- Ca₂In₃Si₂ (space group C2/m): r²SCAN unit cell volume 332.2 Å³, number of formula units Z 2
- AgTa₂F₁₁ (space group Ibam): r²SCAN unit cell volume (56 atoms) 853.4 Å³, volume per atom 15.24 Å³
- monoclinic CdSiO₃: rVV10 unit cell volume (60 atoms) 789.0 Å³, volume per atom 13.15 Å³
- CsClF6 (space group R-3): PBE0-1/3 unit cell volume (hexagonal axes) 432.9 Å³, number of formula units Z 3, volume per atom 18.04 Å³
- WAl₂ (space group Fm-3m): r²SCAN unit cell volume (12 atoms) 223.8 Å³, volume per atom 18.65 Å³
- Nb₃Al₈ (space group C2/m): PET-OMAD-S (machine-learned potential) unit cell volume (22 atoms) 349.7 Å³
- AuGa₂ (space group Fm-3m): GGA-PBE unit cell volume 239.5 Å³, number of atoms in the cell 12
- Pd7Zn (space group Fm-3m): MS0 unit cell volume 459.4 Å³, number of formula units Z 4
- WInO₄ (space group Cmmm): HSE unit cell volume 143.3 Å³, number of atoms in the cell 12, volume per atom 11.94 Å³
- InBi (space group P4/nmm): r²SCAN unit cell volume (Z = 2) 125.5 Å³
- SrCaF₄ (space group P4/mmm): LDA unit cell volume 82.90 Å³, number of formula units Z 1
- CsO₃Cl (space group R3m): GGA-PBE unit cell volume (hexagonal axes) 323.4 Å³, number of atoms in the cell 15, volume per atom 21.56 Å³
- LaAu₆Si₂ (space group P4/mmm): GGA-PBEsol unit cell volume 163.2 Å³, number of formula units Z 1
- hcp Cd: r²SCAN unit cell volume (2 atoms) 43.54 Å³
- TaS₂ (space group R-3m): r2SCAN+rVV10 unit cell volume (hexagonal axes) 178.9 Å³, number of formula units Z 3, volume per atom 19.87 Å³
- Zn2SnSiN4 (space group Pmn21): r²SCAN unit cell volume (16 atoms) 187.7 Å³, volume per atom 11.73 Å³
- rocksalt HfN (space group Fm-3m): r²SCAN unit cell volume 92.56 Å³, number of formula units Z 4
- PbPtCo₂O₄ (space group P2/m): PET-MAD-S 1.6 (machine-learned potential) unit cell volume 90.93 Å³, number of formula units Z 1
- Mg₇PdIn₂ (space group C2/c): r²SCAN unit cell volume (40 atoms) 866.4 Å³
- Ti3Rh5 (space group Pbam): MACE-MPA-0 (machine-learned potential) unit cell volume (Z = 2) 233.9 Å³
- CuS₂ (space group C2/m): r2SCAN+rVV10 unit cell volume (18 atoms) 295.4 Å³, volume per atom 16.41 Å³
- Y3CuO (space group Cmcm): GGA-PBEsol unit cell volume (20 atoms) 392.4 Å³
- ZrCo2 (space group Fd-3m): PET-OMat-S (machine-learned potential) unit cell volume (Z = 8) 328.4 Å³
- Sc₂GaSn₃ (space group I4₁/amd): r2SCAN+D3(BJ) unit cell volume (24 atoms) 519.2 Å³, volume per atom 21.63 Å³
- Ti4Ir2C3 (space group P-3m1): r²SCAN unit cell volume 106.3 Å³, number of formula units Z 1
- Sc₅Se₆ (space group C2/m): r²SCAN unit cell volume 481.4 Å³, number of formula units Z 2
- BaSr₂NiO₄ (space group C2/c): SOGGA unit cell volume 510.2 Å³, number of formula units Z 4
- SrCu₂O₂ (space group I4₁/amd): PET-OMAD-S (machine-learned potential) unit cell volume 284.9 Å³, number of formula units Z 4
- Ti₂AgN (space group P6₃/mmc): r²SCAN unit cell volume (8 atoms) 108.2 Å³
- Ti₅Te₄ (space group I4/m): r²SCAN unit cell volume (18 atoms) 417.1 Å³
- Sc₅ZrIn₄ (space group Pmmm): r²SCAN unit cell volume 226.2 Å³, number of formula units Z 1
- perovskite GdTiO₃: GGA-PBE unit cell volume (Z = 4) 238.2 Å³